First-principles data

| formula | space group | case | theory | remark | result |
|---|---|---|---|---|---|
| ZrCuSn2 | P4/nmm | - | r²SCAN | - | bare intraband plasma frequency ħω_p 4.41 eV; smallest principal value of unscreened ħω_p 3.58 eV; ħω of the lowest plasmon 15.31 eV; total solar absorptance of an opaque surface 44 %; VLT (10 nm film) 19 %; bandwidth of hyperbolic dispersion 0.00 eV |
| ZnSnSb2 | I-42d | +1.5% biaxial strain in the (110) plane | r²SCAN+SOC | - | cell volume per atom 32.2 Å³ per atom |
| Hf/In2AsP(110) Schottky contact | - | - | r²SCAN with HSE06 band edges | this method failed a lab check: a barrier's change between two contacts on one III–V crystal; this method failed a lab check: a barrier's change between two nitrides or other such compounds on Si or Ge | p-type barrier height 0.76 eV |
| lutetium sulfide (Lu2S3) | Pnma | ε = +2% along [001], all other strain components zero | r²SCAN | - | directionally averaged hole effective mass (harmonic mean) 0.526 m_e; total energy per atom referenced to zero strain 2.448 meV atom⁻¹; longitudinal stress in uniaxial tension (+) or compression (−) 2.172 GPa |